Computed values

r²SCAN shifted to the HSE06 gap gives Rb2CeUN4 (space group P2/m) a refractive index approximately perpendicular to (001) at a wavelength of 589 nm of 2.23, a b-axis refractive index at 589 nm of 2.69 and a RI at 589 nm (vibration direction 5° from a) of 2.81.